DFT results

monoclinic Rb2TlYF6 (P2_1/c); r²SCAN; theoretical band gap: 5.61 eV
2H-MoSe2; HSE06; theoretical band gap: 1.43 eV [observed: band gap 1.1 eV (layer-type)]
tetragonal La2Pd3PtAs4 (P-4m2); HSE06; theoretical band gap: 0.00 eV
rhombohedral LiTiPb2O6 (R3), -1.5% [1-100] uniaxial strain; HSE06; theoretical band gap: 0.00 eV
NiAs-type MgTe; revTPSS; theoretical band gap: 1.05 eV [observed: MgTe (zincblende, F-43m): band gap 3.4 eV (direct, low temperature)]
orthorhombic Al2TiO5 (Pnnm), at 10 gigapascals; DD-PBE0; theoretical band gap: 6.75 eV
rhombohedral FrMnF3 (R-3m); HSE06; theoretical band gap: 4.86 eV
HfIn (P4/mmm); r²SCAN; theoretical band gap: 0.00 eV
C5H5CuIN3O2 (P21/c); HSE06; theoretical band gap: 1.29 eV
α-TeVO4 (P21/c); PBEsol+DMFT; theoretical band gap: 0.63 eV
orthorhombic Sc7Rh2Se2 (Imm2); r2SCAN+rVV10; theoretical band gap: 0.00 eV
AgAs15 (P-1); HSE06; theoretical band gap: 0.98 eV
tetragonal Cd6S3Se2Te (P-4m2); LDA; theoretical band gap: 0.33 eV
orthorhombic CrB4 (Immm), +0.8% [100] uniaxial strain; PBEsol; theoretical band gap: 0.00 eV
Na4LiAt5 (R-3m); HSE06; theoretical band gap: 3.43 eV
CuAl2-type Ta2Ni (I4/mcm), (100) surface, 6.2 Å film; HSE06; theoretical band gap: 0.00 eV [observed: bulk Ta2Ni (C16, I4/mcm): band gap 0 eV (a metal, no gap)]
monoclinic Mo3WSe8 (Pm); HSE06+D3; theoretical band gap: 1.48 eV
BaSrSiSe4 (P21/m); HSE06; theoretical band gap: 3.16 eV
triclinic C12H9ClN2O2Ru (P-1); HSE06; theoretical band gap: 3.47 eV
triclinic NaTi8O13 (P1); HSE06; theoretical band gap: 1.60 eV
hexagonal ZnO (P6_3/mmc); HSE06; theoretical band gap: 2.50 eV [observed: ZnO (hexagonal, P63mc): band gap 3.3 eV]
tetragonal Cs2WI2Cl4 (I4/mmm); r2SCAN+U+rVV10; theoretical band gap: 1.49 eV
Ba2AuP3 (P21/c); HSE06; theoretical band gap: 0.88 eV
Tl3NpSb2Te6 (C2/m); HSE06; theoretical band gap: 0.91 eV